First-principles data

With r²SCAN+U+rVV10, we obtain for F5 Ir1 Ti1 in C2/m, No. 12 a unit cell volume of 1566 Å³, a number of atoms in the cell of 112 and a volume per atom of 13.98 Å³.

Calculations on Ag2 Cd1 S4 Si1 in Pc, No. 7 with r²SCAN+rVV10 yield a unit cell volume (16 atoms) of 351.2 Å³.